CoZn₃ (I4/mmm, #139) by r2SCAN -> bulk modulus 127 GPa
Ca2ScO3 (Immm) by r2SCAN -> bulk modulus 138 GPa